Computed values

According to r²SCAN, the (0001) surface of WC-type MoN in P-6m2 (ending in half a plane of N over Mo) has an azimuthally averaged tensile surface stress of 1.6 N/m.
At the GGA-PBEsol level, an Al₆Cu₃Co(112̄0) slab in P3m1 (4.1 Å film) shows a surface energy per unit area of 1.52 J/m².
According to HSE, La2ZnRhO6 in P21/c has a theoretical smallest direct band-gap energy E_g,dir of 1.55 eV.
At the r²SCAN level, CuPd₂Ti in P4/mmm shows a resistivity–mean free path product along the worst axis of 20.5 ×10⁻¹⁶ Ω m².
At the r2SCAN+rVV10 level, C6H4Cl2N2Ni in Pnma shows an electron band mass of 3.70 m_0.
At the r2SCAN+rVV10 level, a neutral In vacancy (V(In)) in chalcopyrite In₀.₅Al₀.₅As (In-rich) shows a formation energy before relaxation of 4.31 eV and a net moment change of 3 Bohr magnetons.
According to r²SCAN, ordered Mg₀.₅Zn₁.₅IrGe in P3m1 has an elastic stiffness C11 of 272 GPa, an elastic stiffness C12 of 168 GPa, an elastic stiffness C13 of 50.1 GPa, an elastic stiffness C33 of 229 GPa, an elastic stiffness C44 of 51.0 GPa and an elastic stiffness C14 of -2.9 GPa.
At the r²SCAN level, Al₂InSb₃ in Imm2 (+1.5% shear strain between [010] and [100]) shows a hole effective mass m_h* harmonically averaged over directions of 0.166 m_0, an E(ε) − E(0) of 0.436 meV atom⁻¹ and a shear stress σ_s of 0.298 GPa.
According to r2SCAN+U and HSE06, CrP3O9 in P21/c has a strongest infrared line wavenumber of 965 cm^-1, an integrated molar absorption coefficient of the strongest IR band of 1741 km/mol, a total infrared absorption intensity of 11445 km/mol and a highest longitudinal-optic (LO) polar mode frequency of 1342 cm^-1.
At the r2SCAN+U level, WScRa₂O₆ in R3̄m shows a Sc 3d orbital occupancy per atom of 1.3, a VBM-referenced center of mass of the occupied Sc 3d partial DOS of -4.63 eV, a W 5d orbital occupancy per atom of 3.3, a VBM-referenced center of mass of the occupied W 5d partial DOS of -5.24 eV, an O 2p orbital occupancy per atom of 5.1 and a VBM-referenced center of mass of the occupied O 2p partial DOS of -4.11 eV.
At the r²SCAN level, ordered Mg₀.₅Zn₀.₅BeS₂ in P4̄2m shows a wavenumber of the lowest-lying optical phonon at the Brillouin zone centre (negative if imaginary) of 120.2 cm^-1.
At the r2SCAN+rVV10 level, ordered Hg₀.₅Cd₀.₅Br₂ in P4̄m2 shows an electron band mass of 0.33 m_0.
At the r2SCAN+rVV10 level, CoGeTe3 in R-3 shows a vibrational free energy F_vib at T = 50 K of 27 meV atom⁻¹, a vibrational free energy F_vib at T = 100 K of 22 meV atom⁻¹, a vibrational free energy F_vib at T = 200 K of 0.0 meV atom⁻¹, a vibrational free energy F_vib at T = 298 K of -34 meV atom⁻¹, a vibrational free energy F_vib at T = 600 K of -179 meV atom⁻¹ and a vibrational free energy F_vib at T = 1000 K of -432 meV atom⁻¹.
At the HISS level, Al₅CoTa in P4/mmm shows a theoretical band gap of 0.00 eV.
At the r2SCAN+rVV10 level, Sb₂AsTe in R3̄m (remark: metallic, and in good metals electrons carry most of the heat) shows an electronic thermal conductivity at 300 K from the Wiedemann–Franz law (PBEsol+SOC) of 39 W m⁻¹ K⁻¹, a B/G of 4.28, a longitudinal acoustic velocity of 3.56 km s⁻¹, a transverse sound velocity of 1.50 km s⁻¹, an average elastic wave velocity v_m of 1.70 km s⁻¹, a Debye characteristic temperature of 168 K and a minimum lattice thermal conductivity of 0.40 W m⁻¹ K⁻¹.
At the r²SCAN level, Cu₂NbZr₃ in P4/mmm shows an average QTAIM atomic volume of Zr of 16.4 Å³, an average QTAIM atomic volume of Nb of 22.4 Å³ and an average QTAIM atomic volume of Cu of 19.4 Å³.
At the r²SCAN level, Rh₂Mg₂P in P4/mbm shows a mean imaginary dielectric constant ε₂ due to interband transitions at wavelengths of 800 to 2500 nm of 20.
At the GGA-PBEsol level, a neutral Bi vacancy in Ba4BiSe2 in I41/amd (28-atom cell) (remark: doubtful: the average over energy may be far from the value at the Fermi level itself, and can even change the other way) shows an average DOS within approximately ±0.4 eV of the Fermi level of 0.806 states/eV per atom.
According to GGA-PBEsol, Pb2ZnSn3S6 in C2/m (remark: without LO-TO splitting) has an ω_max(Γ) of 339 cm^-1.
At the r2SCAN with spin–orbit coupling level, n-type carriers in CaBaGeS₄ in P2₁/m shows an absolute Seebeck coefficient S(T = 900 K) at doping level N = 1e+18 cm⁻³ of -715 μV/K, an absolute Seebeck coefficient S(T = 900 K) at doping level N = 1e+19 cm⁻³ of -517 μV/K, an absolute Seebeck coefficient S(T = 900 K) at doping level N = 1e+20 cm⁻³ of -322 μV/K and an absolute Seebeck coefficient S(T = 900 K) at doping level N = 1e+21 cm⁻³ of -145 μV/K.
According to r2SCAN+rVV10, Immm RbO(001) with a Pm3̄n Mo₃Ge(110) overlayer has a minimum distance across the interface d_min of 3.65 angstrom and an interface dipole Δ of 2.62 eV.
At the r2SCAN+rVV10 level, CoS₂C₂N₂ in C2/m shows a sliding energy barrier of 3.83 meV Å⁻² and an interlayer slip barrier (harder-to-shear interface if there are two) of 3.83 meV Å⁻².
At the r2SCAN+rVV10 level, C2/c Y₂SiO₅(101̄) with a P2₁/c HfO₂(111̄) overlayer shows a separation work of 1.65 J/m², a minimum distance across the interface d_min of 2.05 angstrom and an interface dipole Δ of 0.360 eV.
According to r²SCAN, Ba₅Zn₂B₄O₁₂F₂ in C2/c has a total (electronic + ionic) dielectric constant of 10.5.